Calculated properties

r2SCAN run on Ge(TeO₃)₂ (P2₁/c) finished: hole polaron coupling constant α = 4.0, electron polaron coupling constant α = 3.4
r2SCAN run on ordered CdTe₀.₈₇₅Se₀.₁₂₅ (F-43m) finished: hole polaron coupling constant α = 0.74, electron polaron coupling constant α = 0.31
r2SCAN run on Ge2SeS (P21/m) finished: hole polaron coupling constant α = 0.70, electron polaron coupling constant α = 0.46
r2SCAN run on YSc₃O₆ (P2₁/m) finished: hole polaron coupling constant α = 2.8, electron polaron coupling constant α = 2.3